First-principles data

CaBNO5 [P3_121, No. 152] by r2SCAN => unit-cell volume (24 atoms) 235.4 Å³
Ga16Co6RuTa6 [Fm-3m, No. 225] by PBE => unit-cell volume 1672 Å³, number of formula units Z 4
CuCo4 [I4/m, No. 87] by r2SCAN => unit-cell volume 109.1 Å³, number of formula units Z 2, volume per atom 10.91 Å³
AcSCl [R-3m] by r2SCAN => unit-cell volume (hexagonal axes) 533.5 Å³, number of atoms in the cell 18